Calculated properties

wurtzite MgSe (P6_3mc) | PET-OMat-S (machine-learned potential) | volume of the unit cell: 107.8 Å³ | number of atoms in the cell: 4
Pb8S6SeTe (R-3m) | GGA-PBE | volume of the unit cell (hexagonal axes): 1363 Å³ | number of formula units Z: 3
Zr2Pd3Si (R-3m) | N12 | volume of the unit cell (hexagonal axes, Z = 3): 295.2 Å³
RbNiRuBr6 (P312) | r2SCAN+U+rVV10 | volume of the unit cell: 282.1 Å³ | number of formula units Z: 1 | volume per atom: 31.34 Å³